DFT results

Q: What does SCAN+rVV10 give for Al_{Sn} in tetragonal ordered Sn0.1Si0.9 [I-4] (substituted fraction x = 1/4) (remark: doubtful)?
A: The substitution energy is 0.36 eV.

Q: What does r2SCAN+rVV10 give for amorphous Al65Ca19Si16 oxynitride with 38% N (remark: a learned potential made the glass; this method failed its lab check; its conductivities tend to be low)?
A: The κAF at 100 K is 0.501 W m-1 K-1, the κAF at 150 K is 0.768 W m-1 K-1, the κAF at 200 K is 0.963 W m-1 K-1, the κAF at 250 K is 1.10 W m-1 K-1, the κAF at 400 K is 1.33 W m-1 K-1 and the κAF at 500 K is 1.41 W m-1 K-1.

Task: estimate the DFT (r2SCAN) result for cubic Er3Ga2Ni6 [Im-3m].
Answer: G-modulus 61.2 GPa, E-modulus 156 GPa, transverse contraction ratio 0.28, volumetric mass density 9.78 g cm⁻³, incompressibility K 116 GPa and universal elastic anisotropy index 0.33

Q: What does DFT (r2SCAN) give for orthorhombic Al12FeV [Amm2] (remark: metallic, and in good metals electrons carry most of the heat)?
A: The Pugh's ratio B/G is 1.59, the longitudinal sound velocity vL is 7.65 km s⁻¹, the transverse sound velocity is 4.47 km s⁻¹, the average elastic wave velocity vm is 4.96 km s⁻¹, the Debye temperature is 593 K and the lower limit of lattice thermal conductivity is 1.5 W m-1 K-1.

Task: estimate the DFT (r2SCAN) result for the (100) surface of AuSn2 [Pbca] (ending in Au over Sn).
Answer: WF 4.36 eV

Q: What does r2SCAN+U+rVV10 shifted to the HSE06 gap give for rhombohedral Br8In3MnTl3 [R-3m]?
A: The long-wavelength limit of the optical refractive index n∞ is 2.17, the high-frequency dielectric constant is 4.70, the RI at 589 nm is 2.33, the long-wavelength birefringence is 0.006, the birefringence Δn at 589 nm is 0.010 and the direct absorption edge (α = 1 μm⁻¹) is 2.47 eV.

Task: estimate the DFT (r2SCAN) result for monoclinic Cu2NbPd8 [C2/m].
Answer: unscreened plasma frequency 3.18 eV, rms Fermi velocity ⟨v_F²⟩^(1/2) 3.77 ×10⁵ m/s, interconnect figure of merit ρλ 20.7 ×10⁻¹⁶ Ω m², lowest Drude plasma frequency 2.80 eV, maximum plasma energy ħω_p 3.70 eV and ρλ product along the best axis 17.1 ×10⁻¹⁶ Ω m²

Q: What does hybrid DFT (HSE06) give for Be_{B}–V_{N} in hexagonal BN?
A: The binding energy of the complex for Fermi energy at the valence band edge (positive means attraction) is 2.45 eV, the binding energy of the complex for Fermi energy at mid-gap (positive means attraction) is 2.98 eV, the binding energy of the complex for Fermi energy at the conduction band edge (positive means attraction) is 0.66 eV and the binding energy of the complex for neutral defects (positive means attraction) is 5.64 eV.

Q: What does r2SCAN+U+rVV10 give for CsRbCuBr4 [P21]?
A: The E above hull is 14 meV atom⁻¹ and the volumetric mass density is 4.15 g cm⁻³.

Q: What does DFT (r2SCAN) give for hexagonal Ge3Te3Y10 [P-62m]?
A: The N(EF) is 0.54 per eV per atom.

Task: estimate the r2SCAN+U result for FeF3 [Pnma].
Answer: net magnetic moment μ 0.00 Bohr magnetons per atom

Task: estimate the r2SCAN with HSE06 band edges result for N_{O} in Ruddlesden–Popper O7Sr3Ti2 (8g position, fractional coordinates 0, 0.5, 0.1, growth environment where the defect forms most readily).
Answer: charge-state +3 formation energy (EF at the VB maximum) -2.42 eV, charge-state +2 formation energy (EF at the VB maximum) -1.29 eV, charge-state 0 formation energy (EF at the VB maximum) 2.04 eV and charge-state -1 formation energy (EF at the VB maximum) 3.59 eV